DFT results

r2SCAN+U run on triclinic Li₁₅CuNi₄(PO₄)₈ (P1) (remark: the magnetic order is undecided) finished: net magnetic moment μ = 0.13 μB per atom
DFT (r2SCAN) run on NbFe4B2 (Cmmm) finished: net magnetic moment μ = 1.34 μB per atom
r2SCAN+rVV10 run on Rb2BiTe2 (Cmc21) finished: net magnetic moment μ = 0.00 μB per atom
r2SCAN+rVV10 run on orthorhombic K₂HgCl₄ (Pbam) finished: net magnetic moment μ = 0.00 μB per atom
r2SCAN+rVV10 run on tetragonal MgGa₂SiN₄ (I4̄2m) finished: net magnetic moment μ = 0.00 μB per atom
vdW-DF run on (311) Cu3Au-type MnNi₃ surface, 5.3 Å thick film finished: net magnetic moment μ = 1.36 μB per atom
r2SCAN+U run on tetragonal NiCoRhO₄ (P4₁22) finished: net magnetic moment μ = 0.29 μB per atom
r2SCAN+U run on cubic Ba₂ScPuO₆ (Fm3̄m) finished: net magnetic moment μ = 0.00 μB per atom